MnCoIrGa (space group F-43m); DFT (r2SCAN); plasma energy ħω_p 3.98 eV; rms Fermi velocity ⟨v_F²⟩^(1/2) 5.24 ×10⁵ m/s; product of electrical resistivity ρ and carrier mean free path λ 16.4 ×10⁻¹⁶ Ω m²
CrMoN2 (space group P-3m1); DFT (r2SCAN); maximum magnetic moment on an individual atom 2.08 μ_B; magnetization 0.00 T; magnitude of the spin polarization at the Fermi level 0.00 %; energy of the lowest non-ferromagnetic order relative to the ferromagnetic state -262.2 meV per magnetic atom
AgCuIn2Te4 (silver copper indium telluride) (space group I-42m); r²SCAN+rVV10; Vzz at the In nucleus 0.043 ×10²¹ V/m²; In quadrupolar asymmetry parameter ηQ 0.00; magnitude of CQ(In) 0.811 MHz; highest nuclear quadrupole resonance frequency of indium 0.135 MHz; Vzz at the Te nucleus -26.7 ×10²¹ V/m²; Te quadrupolar asymmetry parameter ηQ 0.63
Fe-Ir compound Fe7Ir (space group I4/mmm), neutral V_Fe defect (site 1 of 3), 32-atom cell, Fe-rich; DFT (r2SCAN); formation enthalpy 1.83 eV
caesium hexachlorogermanate (space group Fm-3m), O_Cl defect, in the growth that favours it most; r²SCAN+rVV10 with HSE06 band edges; formation energy with the Fermi level at midgap 2.45 eV
IrO2 on GaP(001); r²SCAN with HSE06 band edges (remark: this method failed a lab check: a barrier's change between two contacts on one III–V crystal; this method failed a lab check: a barrier's change between two nitrides or other such compounds on Si or Ge); φBn 1.46 eV; φBp 0.773 eV
Mg4GeSi (space group P4/mmm), at 300 K; DFT (r2SCAN); median free path of the heat carriers 22 nm; thermal-conductivity-weighted median phonon group velocity 3.3 km s⁻¹; median lifetime of the phonons responsible for heat conduction 6.4 ps
Li3LuAt6 (space group C2/m); DD-r²SCANH with spin-orbit coupling; DD-r²SCANH Eg(min. direct) − Eg(fundamental) 0.00 eV